crystal, symmetry, method, remark, result
tetragonal Cu5Ni, "P4/mmm, no. 123", AM05, -, unit cell volume (Z = 1) 66.85 Å³; volume per atom 11.14 Å³
trigonal LaTiBiO6, "P312, no. 149", WC, -, unit cell volume 128.2 Å³; number of atoms in the cell 9
SrSnAs, P4/nmm, r2SCAN, -, unit cell volume (6 atoms) 181.7 Å³
tetragonal Hg2SnPbAs4, "I-42m, no. 121", AM05, -, unit cell volume 468.3 Å³; number of formula units Z 2; volume per atom 29.27 Å³
hexagonal AlRhO3, "P6_3/mmc, no. 194", r2SCAN, -, unit cell volume (10 atoms) 97.80 Å³; volume per atom 9.780 Å³
rhombohedral Ca4OCl6, "R3, no. 146", PBE, -, unit cell volume (hexagonal axes) 852.4 Å³; number of formula units Z 3
tetragonal Ta4WMo5, "P4/mmm, no. 123", EAM (force field), -, unit cell volume 165.3 Å³; number of atoms in the cell 10
orthorhombic Zr2Co2Li, "Immm, no. 71", MS2, -, unit cell volume 152.7 Å³; number of atoms in the cell 10
tetragonal MgAu5P, "P4/mmm, no. 123", r2SCAN, -, unit cell volume 124.6 Å³; number of atoms in the cell 7
monoclinic Sc2VNiO6, "P2_1/c, no. 14", r2SCAN, -, unit cell volume 201.5 Å³; number of formula units Z 2
BaMgRuP, P4/nmm, r²SCAN+rVV10, -, unit cell volume 207.8 Å³; number of atoms in the cell 8
cubic NiCuAl, "F-43m, no. 216", PBE, -, unit cell volume (Z = 4) 173.6 Å³; volume per atom 14.47 Å³
rock salt RbF, "Fm-3m, no. 225", r2SCAN, -, unit cell volume (Z = 4) 181.4 Å³; volume per atom 22.67 Å³
rutile NiF2, P42/mnm, LDA, -, unit cell volume 62.18 Å³; number of formula units Z 2
orthorhombic Eu2CrC2, "Pnma, no. 62", PBE+U, -, unit cell volume 389.6 Å³; number of formula units Z 4
orthorhombic SrCO3, "Ama2, no. 40", LDA, -, unit cell volume 257.8 Å³; number of atoms in the cell 20
tetragonal In2SnSe, "I-42d, no. 122", r2SCAN, -, unit cell volume (16 atoms) 530.7 Å³
orthorhombic Na4AgF3Br2, "Immm, no. 71", PET-MAD-S 1.6+D3(BJ) (machine-learned potential), -, unit cell volume 356.4 Å³; number of formula units Z 2
monoclinic TaNbV10, "C2/m, no. 12", PET-OMAD-S (machine-learned potential), -, unit cell volume 330.1 Å³; number of formula units Z 2; volume per atom 13.75 Å³
tetragonal SrIrGe3, "I4mm, no. 107", r2SCAN, -, unit cell volume (Z = 2) 202.7 Å³; volume per atom 20.27 Å³
tetragonal KO, "P4_2/mnm, no. 136", PET-MAD-S 1.6+D3(BJ) (machine-learned potential), doubtful: it relaxed to a cell whose proportions differ from the given one's by over 8%, unit cell volume 157.2 Å³; number of atoms in the cell 8; volume per atom 19.65 Å³
monoclinic ICl, "P2_1/c, no. 14", r²SCAN+D4, -, unit cell volume (Z = 8) 558.1 Å³; volume per atom 34.88 Å³
monoclinic Cs2RbPaS4, "P2/m, no. 10", r²SCAN+rVV10, -, unit cell volume (Z = 1) 265.8 Å³
HfTiPtS6, P3m1, r²SCAN+rVV10+SOC, -, unit cell volume 182.4 Å³; number of formula units Z 1
Sr2(SO4)F2, C2, r2SCAN, -, unit cell volume (18 atoms) 266.0 Å³
cubic TaTe2, "Pa-3, no. 205", BEEF-vdW, -, unit cell volume (Z = 4) 330.2 Å³; volume per atom 27.52 Å³
monoclinic MnVSe4, "C2/m, no. 12", r²SCAN+rVV10, -, unit cell volume (12 atoms) 248.5 Å³
HfRu2TiO8, Cmmm, LDA, -, unit cell volume 256.1 Å³; number of formula units Z 2
Mg2Hg2S3Se, P3m1, r2SCAN, -, unit cell volume 201.4 Å³; number of atoms in the cell 8; volume per atom 25.17 Å³
rhombohedral YInN2, "R-3m, no. 166", PBEsol, -, unit cell volume (hexagonal axes) 162.5 Å³; number of atoms in the cell 12
tetragonal TaVO5, "I4mm, no. 107", SevenNet-0 (machine-learned potential), -, unit cell volume 246.7 Å³; number of formula units Z 2
tetragonal KNaPdF6, "P4/nmm, no. 129", r2SCAN, -, unit cell volume (18 atoms) 291.4 Å³; volume per atom 16.19 Å³